First-principles data

Task: estimate the DFT (PBEsol) result for GeLiNiSc in #216.
Answer: hole mass (harmonic mean over directions) 0.387 m_e, shear modulus (Hill average) 74.99 GPa, Young's modulus (Hill average) 183.7 GPa, elastic constant C11 182.5 GPa and elastic constant C12 75.71 GPa

Task: estimate the TM result for AlGaTe2 in #8 (-1.5% biaxial strain in the (001) plane).
Answer: hole mass (harmonic mean over directions) 0.354 m_e

Task: estimate the DFT (PBEsol) result for Ca4BiTe2I in I4/mmm.
Answer: hole mass (harmonic mean over directions) 0.361 m_e, shear modulus (Hill average) 21.78 GPa, Young's modulus (Hill average) 54.13 GPa, elastic constant C11 86.87 GPa and elastic constant C12 12.26 GPa

Q: What does DFT (PBEsol) give for OSe3Sr4 in #47?
A: The hole mass (harmonic mean over directions) is 0.530 m_e, the shear modulus (Hill average) is 28.48 GPa, the Young's modulus (Hill average) is 71.97 GPa, the Poisson's ratio (Hill average) is 0.264 and the longitudinal speed of sound in a polycrystal is 4.343 km/s.

Q: What does r²SCAN+rVV10 give for CsNaO6Ta2 in #38 (remark: doubtful)?
A: The hole mass (harmonic mean over directions) is 1.655 m_e.

Task: estimate the DFT (PBEsol) result for Al2BaO6Zr in #155.
Answer: hole mass (harmonic mean over directions) 1.027 m_e

Q: What does v2-sregTM give for F3NS in #62 (at 4 GPa)?
A: The hole mass (harmonic mean over directions) is 2.316 m_e.

Task: estimate the DFT (PBEsol) result for ClH4K5 in #71 (remark: doubtful).
Answer: hole mass (harmonic mean over directions) 2.150 m_e

Q: What does mBJ give for Ba2NbO6Tl in #148 (remark: doubtful)?
A: The hole mass (harmonic mean over directions) is 0.762 m_e.

Q: What does r²SCAN+D4 give for a sheet of CdBr2 in P63mc (1 layer) (remark: doubtful)?
A: The hole mass (harmonic mean over directions) is 0.986 m_e.

Task: estimate the PBEsol+D3(BJ) result for BaGeLi2O4 in #121 (remark: doubtful).
Answer: hole mass (harmonic mean over directions) 1.112 m_e

Q: What does DFT (PBEsol) give for BeMg3S3Te in #160?
A: The hole mass (harmonic mean over directions) is 0.696 m_e, the shear modulus (Hill average) is 21.18 GPa, the Young's modulus (Hill average) is 56.59 GPa, the elastic constant C11 is 89.52 GPa and the elastic constant C12 is 38.80 GPa.